Simulation summary

Sc2InAlO6 [R3] was studied in r2SCAN, where its unit cell volume (hexagonal axes) equals 332.4 Å³ and its number of formula units Z equals 3.
SrMgIrGa [No. 160] was studied in rVV10, where its conventional cell volume (hexagonal axes) equals 289.0 Å³ and its number of atoms in the cell equals 12.
Within PBEsol, TiNbO4 [No. 65] is found to have a volume of the unit cell (12 atoms) of 132.3 Å³.
Within r2SCAN, AgGaSnS4 [No. 82] is found to have a unit cell volume (14 atoms) of 336.4 Å³.